Computed values

1. Ga₂InS₆Sn (C2/c, no. 15): DFT (r2SCAN) E_form -0.65 eV atom⁻¹
2. Ir₂RhTi (P4/mmm, no. 123): DFT (r2SCAN) partial DOS of Ti 3d states at EF per eV and Ti atom 0.46, partial DOS of Rh 4d states at EF per eV and Rh atom 0.59, partial DOS of Ir 5d states at EF per eV and Ir atom 0.65
3. Ge₅La₅Pd₂ (C2/m, no. 12): DFT (r2SCAN) ħω_p 1.92 eV, root-mean-square Fermi velocity 2.56 ×10⁵ m/s, ρ·λ 37.6 ×10⁻¹⁶ Ω m², smallest principal plasma frequency 1.67 eV, maximum plasma frequency 2.08 eV, ρ0λ along the best axis 33.2 ×10⁻¹⁶ Ω m²
4. Cu₄Fr₃Rb (Pmmm, no. 47), biaxial ε∥ = +0.5%, (001) plane: DFT (PBEsol) volume per atom 36.2 A^3/atom
5. Cu₁₀S₁₃Te₄ (Cm, no. 8), Te-site vacancy, lattice site 2a (0.7 0 0.47), growth environment most favourable for its incorporation: r²SCAN with HSE06 band edges (remark: further charges may be stable) charge-state +2 formation energy (EF at the VB maximum) 1.02 eV, charge-state +1 formation energy (EF at the VB maximum) 0.54 eV, charge-state 0 formation energy (EF at the VB maximum) 1.09 eV, charge-state -1 formation energy (EF at the VB maximum) 2.60 eV, charge-state -2 formation energy (EF at the VB maximum) 3.92 eV, charge-state -3 formation energy (EF at the VB maximum) 5.76 eV
6. PbTe (Cmcm): r²SCAN shifted to the HSE06 gap with spin–orbit coupling calculated optical absorption onset relative to Eg 0.37 eV, direct absorption edge (α = 10 μm⁻¹) 1.03 eV, α at 589 nm (direct transitions only) 86 per μm, ideal PCE at 0.5 μm absorber thickness (direct transitions only) 6.1 %
7. CaMg₉Zn₃ (C2/m, no. 12): DFT (r2SCAN) electron count per formula unit in the interstitial region 0.39
8. TaSeS (R3m): r²SCAN+rVV10 bulk modulus B 36.6 GPa